DFT results

compound	symmetry	method	result
Pt3NiAl4	#146	EAM (force field)	unit cell volume (hexagonal axes, 24 atoms) 355.7 Å³
gallium antimonate	#30	AM05	unit cell volume (12 atoms) 130.8 Å³